Simulation summary

According to GGA-PBEsol, Ag2AuIn [F222] has a unit cell volume (16 atoms) of 284.1 Å³.
At the r²SCAN level, rhombohedral CaBi3Fe3TiO12 [R3] shows a unit cell volume (hexagonal axes) of 739.4 Å³ and a number of atoms in the cell of 60.
At the r2SCAN+rVV10 level, orthorhombic PrLuSe3 [Pnma] shows a cell volume V (Z = 4) of 533.4 Å³.
At the r²SCAN level, monoclinic Rh4IrPt3 [C2/m] shows a cell volume of 229.6 Å³ and a number of formula units Z of 2.